Q: What does LDA give for MgCdSTe [R3m]?
A: The orientationally averaged effective hole mass (harmonic average) is 0.275 m_0.

Task: estimate the rVV10 result for C7H5BrSe2 [P2_1].
Answer: orientationally averaged effective hole mass (harmonic average) 1.714 m_0